Simulation summary

* orthorhombic ZnNi<sub>3</sub>Zr<sub>3</sub> (Cmcm): DFT-r2SCAN volume of the conventional unit cell 451.1 Å³, number of formula units Z 4
* monoclinic SnZnLi<sub>2</sub>S<sub>4</sub> (Pc): DFT-HSE06 volume of the conventional unit cell 344.5 Å³, number of atoms in the cell 16, volume per atom 21.53 Å³
* InGaSTe (C2): DFT-PBE volume of the conventional unit cell 476.4 Å³, number of formula units Z 4
* Zr2Ni2SnSb (P-4m2): DFT-r2SCAN volume of the conventional unit cell 114.1 Å³, number of formula units Z 1
* tetragonal LiGaTe<sub>2</sub> (lithium gallium ditelluride) (P4/mmm): DFT-PBEsol volume of the conventional unit cell (4 atoms) 95.11 Å³, volume per atom 23.78 Å³
* orthorhombic Cu<sub>5</sub>Si (pentacopper silicide) (Cmmm): SevenNet-0 (machine-learned potential) volume of the conventional unit cell 143.0 Å³, number of formula units Z 2, volume per atom 11.92 Å³
* tetragonal ordered CuBr<sub>0.5</sub>Cl<sub>0.5</sub> (P4/nmm): r2SCAN+rVV10 volume of the conventional unit cell 158.8 Å³, number of atoms in the cell 8
* rock-salt potassium fluoride: HSEsol volume of the conventional unit cell 147.5 Å³, number of atoms in the cell 8, volume per atom 18.44 Å³